C₂H₆FeO₆ [No. 14] | r2SCAN+U+rVV10 | formation energy: -1.1 eV per atom
Ba₂Sn₃O₈ [No. 12], substitutional N on the O site (N_O), site 4i at 0.09 0 0.4 | r2SCAN with HSE06 band edges | unpaired electrons (charge +3): 0.00 | unpaired electrons (charge +2): 1 | unpaired electrons (charge +1): 0.00 | unpaired electrons (charge 0): 1 | unpaired electrons (charge -1): 0.00
stannite Cu2ZnSiS4 [I-42m], N on S's site | HSE06 hybrid DFT | transition level above valence band (0/-1): 0.61 eV | transition level below conduction band (0/-1): 1.94 eV
Ca₄AsSbO [No. 107], -0.8% biaxial strain in the (100) plane | DFT (PBEsol) | lowest optical phonon at the zone centre (negative if imaginary): 88.85 cm⁻¹
TiIr₃/β-Ga₂O₃(100) Schottky contact | r2SCAN meta-GGA | interface energy: 1.35 J/m²
Al₃BN₂As₂ [No. 8] | PET-MAD-S 1.6 (machine-learned potential) | lowest optical phonon at the zone centre (negative if imaginary): 124.0 cm⁻¹
Sc₂Mo₃Si₄ [No. 62] | r2SCAN with spin–orbit coupling (remark: The undoped crystal's own electrons and holes change the coefficient by 10 μV/K or more up to 10²¹ per cm³ at 300 K, up to 10²¹ at 600 K and up to 10²¹ at 900 K, and the second set's often at heavier doping and lower temperature too. Those values, of which some even have their sign reversed, hang on the overlap, and on giving electrons and holes the same relaxation time. HSE06 gives these bands no gap) | undoped conductivity over relaxation time (a, 300 K): 11 ×10¹⁸ per Ω m s | undoped conductivity over relaxation time (a, 600 K): 18 ×10¹⁸ per Ω m s | undoped conductivity over relaxation time (a, 900 K): 26 ×10¹⁸ per Ω m s | undoped conductivity over relaxation time (b, 300 K): 20 ×10¹⁸ per Ω m s | undoped conductivity over relaxation time (b, 600 K): 32 ×10¹⁸ per Ω m s | undoped conductivity over relaxation time (b, 900 K): 40 ×10¹⁸ per Ω m s
amorphous Si72Zr21Al7 oxynitride with 72% N | r2SCAN+rVV10 (remark: a learned potential made the glass) | harmonic heat capacity (100 K): 0.174 J/(g K) | harmonic heat capacity (150 K): 0.300 J/(g K) | harmonic heat capacity (200 K): 0.413 J/(g K) | harmonic heat capacity (250 K): 0.509 J/(g K) | harmonic heat capacity (300 K): 0.589 J/(g K) | harmonic heat capacity (400 K): 0.705 J/(g K)
Nb2Fe3Si [P63/mmc] | r2SCAN meta-GGA | volume: 13 Å³ per atom
PtAu₂ [No. 12] | r2SCAN meta-GGA | nearest neighbours (Pt–Pt): 2.77 Å | nearest neighbours (Au–Au): 2.82 Å
LiBrO₄·3H₂O [No. 186] | r2SCAN+rVV10 | electrons per atom (filled shells, H 1s): 0.4 | band centre from the valence band top (filled shells, H 1s): -6.05 eV | electrons per atom (filled shells, Br 4p): 1.7 | band centre from the valence band top (filled shells, Br 4p): -6.26 eV | electrons per atom (filled shells, O 2p): 4.9 | band centre from the valence band top (filled shells, O 2p): -2.46 eV
AgSnGaF₆ [No. 143], +1.5% biaxial strain in the (0001) plane, other dimensions held | r2SCAN+rVV10 | calculated band gap: 4.1 eV
Fm-3m NaCl(100) on Cmce Ba5Sb4(001), fit 2 | r2SCAN+rVV10 | work of separation: 0.305 J/m² | shortest distance across: 3.04 Å | interface dipole: -0.0290 eV
amorphous Al₀.₅₁La₀.₃₃Ta₀.₁₆Ox | r2SCAN with HSE06's shift (remark: a learned potential made the glass) | calculated Tauc gap: 5.407 eV | refractive index at 633 nm: 1.892
Ca₂TiO₄ [No. 227], temperature: 300 | Boltzmann equation in r2SCAN | mean lattice thermal conductivity in r2SCAN at 300 K: 13.1 W/(m K) | lattice thermal conductivity in its worst direction at 300 K by the Boltzmann equation in r2SCAN: 13.12 W/(m K) | ratio of the best direction's lattice thermal conductivity to the worst's at 300 K by the Boltzmann equation in r2SCAN: 1.00 | mean width of the phonons, as a share of their frequency, at 300 K by the Boltzmann equation in r2SCAN: 1.47 % | share of the lattice thermal conductivity that is tunnelling between modes at 300 K by the Boltzmann equation in r2SCAN: 4.09 %
La6Al2SiS14 [P3] | r2SCAN meta-GGA | shear modulus: 31.7 GPa | Young's modulus: 81.4 GPa | Poisson ratio: 0.28 | density: 4.19 g/cm³ | hydrostatic bulk modulus: 61.7 GPa | universal anisotropy index: 0.26
Sb₃AsS₆ [No. 11] | r2SCAN+rVV10 | vibrational free energy (50 K): 30 meV/atom | vibrational free energy (100 K): 25 meV/atom | vibrational free energy (200 K): 4 meV/atom | vibrational free energy (298 K): -28 meV/atom | vibrational free energy (600 K): -170 meV/atom | vibrational free energy (1000 K): -417 meV/atom
YSc₂N₃ [No. 164] | HSE06 hybrid DFT | complexity factor of the holes in HSE06: 1.2 | hole mass in HSE06, in the lightest direction: 0.44 mₑ | hole mass in HSE06, in the heaviest direction: 0.52 mₑ | least vertical distance from the holes' band to the next, near its edge, in HSE06: 0.01 eV | assured complexity factor of the holes in HSE06: 1.2 | assured density-of-states mass of the holes in HSE06: 0.54 mₑ
C5H11Cl3GaN [P-1] | r2SCAN+rVV10 | field gradient Vzz (N): -4.15 ×10²¹ V/m² | field gradient's asymmetry (N): 0.23 | quadrupole coupling size (N): 2.05 MHz | highest NQR line (N): 1.66 MHz | field gradient Vzz (Ga): 1.24 ×10²¹ V/m² | field gradient's asymmetry (Ga): 0.54
Cs₃AlO₃(110) surface [No. 14], outermost layer Cs, subsurface Cs, O (out of CsO), CsO, Cs, AlO, O, AlO, Cs, O (out of CsO) and CsO, from the bulk band edges | r2SCAN meta-GGA | surface ionization energy: 2.6 eV
BiS₂ [No. 12] | r2SCAN with spin–orbit coupling (remark: The undoped crystal's own electrons and holes change the coefficient by 10 μV/K or more up to 10¹⁸ per cm³ at 900 K, and the second set's often at heavier doping and lower temperature too. Those values hang on the gap, and on giving electrons and holes the same relaxation time. r2SCAN usually makes a gap too narrow. HSE06 gives these bands a gap of 1.47 eV) | undoped carriers of each sign (600 K): 6e+15 per cm³ | undoped carriers of each sign (900 K): 4.1e+17 per cm³
Sc₄ZrCu [No. 123] | r2SCAN meta-GGA (remark: metallic, and in good metals electrons carry most of the heat) | electronic thermal conductivity by Wiedemann Franz at 300 K: 7.8 W/(m K) | bulk over shear modulus: 1.89 | longitudinal sound speed: 5.22 km/s | transverse sound speed: 2.91 km/s | mean sound speed: 3.24 km/s | Debye temperature: 343 K | minimum lattice thermal conductivity: 0.78 W/(m K)
NbWMo₂(100) surface [No. 71], 6.3 Å film | HISS | work function: 4.0 eV
Li₂La₂Sb₂O [No. 139] | r2SCAN meta-GGA | formation energy: -1.7 eV per atom